First-principles data

Calculations on hexagonal CdS with PET-OMAD-S (machine-learned potential) yield a lowest optical phonon at the zone centre (negative if imaginary) of 41.04 cm⁻¹, a mean linear thermal expansion coefficient at 300 K of 3.799 10⁻⁶/K, a mean Grüneisen parameter at 300 K of 0.441, a heat capacity at constant pressure at 300 K of 46.42 J/(mol K) and an entropy at 298.15 K of 73.06 J/(mol K). Measurements on CdS (P63mc) find a linear thermal expansion coefficient of 4 10⁻⁶/K (wurtzite), a Grüneisen parameter of 0.61 (298 K), a heat capacity of 47.38 J/(mol K) and a standard entropy of 71 J/(mol K) (wurtzite, 298 K).

Calculations on GaAl3Sb4 (space group P-4m2) with PET-OMAD-S (machine-learned potential) yield a lowest optical phonon at the zone centre (negative if imaginary) of 53.56 cm⁻¹, a mean linear thermal expansion coefficient at 300 K of 3.518 10⁻⁶/K, a mean Grüneisen parameter at 300 K of 0.383, a heat capacity at constant pressure at 300 K of 184.40 J/(mol K) and an entropy at 298.15 K of 275.20 J/(mol K).